We ran r2SCAN+SOC on free holes in calcium hydrogen difluoride (Fddd, orthorhombic) (remark: The holes are so heavy that they may hop rather than move in bands, which the calculation assumes) and found that its thermoelectric power (TEP) at 900 K with doping of 1e+18 per cubic centimetre is 899 μV/K, its thermoelectric power (TEP) at 900 K with doping of 1e+19 per cubic centimetre is 701 μV/K, its thermoelectric power (TEP) at 900 K with doping of 1e+20 per cubic centimetre is 502 μV/K and its thermoelectric power (TEP) at 900 K with doping of 1e+21 per cubic centimetre is 306 μV/K.

We ran HSE06+SOC on electrons in Suzuki-type Li6MgBr8 (Fm-3m) and found that its thermoelectric power (TEP) at 900 K with doping of 1e+18 per cubic centimetre is -496 μV/K, its thermoelectric power (TEP) at 900 K with doping of 1e+19 per cubic centimetre is -300 μV/K and its thermoelectric power (TEP) at 900 K with doping of 1e+20 per cubic centimetre is -127 μV/K.

We ran HSE06+SOC on electrons as charge carriers in tetragonal ammonium dihydrogen phosphate and found that its thermoelectric power (TEP) at 900 K with doping of 1e+18 per cubic centimetre is -551 μV/K, its thermoelectric power (TEP) at 900 K with doping of 1e+19 per cubic centimetre is -354 μV/K and its thermoelectric power (TEP) at 900 K with doping of 1e+20 per cubic centimetre is -169 μV/K.

When electrons in BaAu2SiSe3S (P1) is calculated with HSE06+SOC, the thermoelectric power (TEP) at 900 K with doping of 1e+18 per cubic centimetre is -497 μV/K, the thermoelectric power (TEP) at 900 K with doping of 1e+19 per cubic centimetre is -304 μV/K and the thermoelectric power (TEP) at 900 K with doping of 1e+20 per cubic centimetre is -146 μV/K.

We ran HSE06+SOC on electrons as charge carriers in Ag1 Ba1 La1 Se3 (Cmcm, orthorhombic) and found that its thermoelectric power (TEP) at 900 K with doping of 1e+18 per cubic centimetre is -595 μV/K, its thermoelectric power (TEP) at 900 K with doping of 1e+19 per cubic centimetre is -398 μV/K, its thermoelectric power (TEP) at 900 K with doping of 1e+20 per cubic centimetre is -208 μV/K and its thermoelectric power (TEP) at 900 K with doping of 1e+21 per cubic centimetre is -69 μV/K.

When free holes in Cu2 S5 Sr2 Zr1 (C2/m, monoclinic) is calculated with r2SCAN+SOC (remark: The undoped crystal's own electrons and holes change the coefficient by 10 μV/K or more up to 10¹⁸ per cm³ at 300 K, up to 10¹⁹ at 600 K and up to 10²⁰ at 900 K, and the second set's often at heavier doping and lower temperature too. Those values, of which some even have their sign reversed, hang on the gap, and on giving electrons and holes the same relaxation time. r2SCAN usually makes a gap too narrow. HSE06 gives these bands a gap of 0.91 eV), the thermoelectric power (TEP) at 900 K with doping of 1e+18 per cubic centimetre is -55 μV/K, the thermoelectric power (TEP) at 900 K with doping of 1e+19 per cubic centimetre is -5 μV/K, the thermoelectric power (TEP) at 900 K with doping of 1e+20 per cubic centimetre is 240 μV/K and the thermoelectric power (TEP) at 900 K with doping of 1e+21 per cubic centimetre is 150 μV/K.

We ran r2SCAN+SOC on free holes in Se2 Sr1 (I4/mcm, tetragonal) (remark: The undoped crystal's own electrons and holes change the coefficient by 10 μV/K or more up to 10¹⁸ per cm³ at 900 K, and the second set's often at heavier doping and lower temperature too. Those values hang on the gap, and on giving electrons and holes the same relaxation time. r2SCAN usually makes a gap too narrow. HSE06 gives these bands a gap of 1.47 eV) and found that its thermoelectric power (TEP) at 900 K with doping of 1e+18 per cubic centimetre is 427 μV/K, its thermoelectric power (TEP) at 900 K with doping of 1e+19 per cubic centimetre is 386 μV/K, its thermoelectric power (TEP) at 900 K with doping of 1e+20 per cubic centimetre is 202 μV/K and its thermoelectric power (TEP) at 900 K with doping of 1e+21 per cubic centimetre is 75 μV/K.

When free holes in As1 Bi3 S6 (Cmc21, orthorhombic) is calculated with HSE06+SOC, the thermoelectric power (TEP) at 900 K with doping of 1e+18 per cubic centimetre is 729 μV/K, the thermoelectric power (TEP) at 900 K with doping of 1e+19 per cubic centimetre is 553 μV/K, the thermoelectric power (TEP) at 900 K with doping of 1e+20 per cubic centimetre is 355 μV/K and the thermoelectric power (TEP) at 900 K with doping of 1e+21 per cubic centimetre is 156 μV/K.

When free holes in C10H12CdN4O4 (P-1, triclinic) is calculated with r2SCAN+SOC (remark: The holes are so heavy that they may hop rather than move in bands, which the calculation assumes), the thermoelectric power (TEP) at 900 K with doping of 1e+18 per cubic centimetre is 902 μV/K, the thermoelectric power (TEP) at 900 K with doping of 1e+19 per cubic centimetre is 704 μV/K, the thermoelectric power (TEP) at 900 K with doping of 1e+20 per cubic centimetre is 506 μV/K and the thermoelectric power (TEP) at 900 K with doping of 1e+21 per cubic centimetre is 310 μV/K.

We ran HSE06+SOC on electrons in Na3BiO3 (I-43m) (remark: The electrons are so heavy that they may hop rather than move in bands, which the calculation assumes) and found that its thermoelectric power (TEP) at 900 K with doping of 1e+18 per cubic centimetre is -766 μV/K, its thermoelectric power (TEP) at 900 K with doping of 1e+19 per cubic centimetre is -568 μV/K, its thermoelectric power (TEP) at 900 K with doping of 1e+20 per cubic centimetre is -369 μV/K and its thermoelectric power (TEP) at 900 K with doping of 1e+21 per cubic centimetre is -166 μV/K.

We ran HSE06+SOC on free holes in B1 H3 Mg3 O6 (P63/m, hexagonal) (remark: The holes are so heavy that they may hop rather than move in bands, which the calculation assumes) and found that its thermoelectric power (TEP) at 900 K with doping of 1e+18 per cubic centimetre is 922 μV/K, its thermoelectric power (TEP) at 900 K with doping of 1e+19 per cubic centimetre is 724 μV/K, its thermoelectric power (TEP) at 900 K with doping of 1e+20 per cubic centimetre is 525 μV/K and its thermoelectric power (TEP) at 900 K with doping of 1e+21 per cubic centimetre is 325 μV/K.

We ran HSE06+SOC on free holes in sodium trithiophosphate (Cmc21, orthorhombic) (remark: The holes are so heavy that they may hop rather than move in bands, which the calculation assumes) and found that its thermoelectric power (TEP) at 900 K with doping of 1e+18 per cubic centimetre is 819 μV/K, its thermoelectric power (TEP) at 900 K with doping of 1e+19 per cubic centimetre is 620 μV/K, its thermoelectric power (TEP) at 900 K with doping of 1e+20 per cubic centimetre is 422 μV/K and its thermoelectric power (TEP) at 900 K with doping of 1e+21 per cubic centimetre is 224 μV/K.